Computed values

Crystal; Space group; Functional; Energy above hull [meV/atom]; Cohesive energy [eV/atom]; States at Fermi level [per eV per atom]; Unenhanced Sommerfeld coefficient [mJ/(mol K²)]; Density [g/cm³]
Ba6SrCa8; R-3, #148; DFT (r2SCAN); 60; 2.00; 0.68; 23.9; 2.59